First-principles data

## VMoC2 in R3m
HSE12s results
lowest zone-center optical phonon frequency (negative if imaginary): 224.3 cm⁻¹

## Ga5Al2PAs6 in R3m
PET-OMAD-S+D3(BJ) (machine-learned potential) results
lowest zone-center optical phonon frequency (negative if imaginary): 32.37 cm⁻¹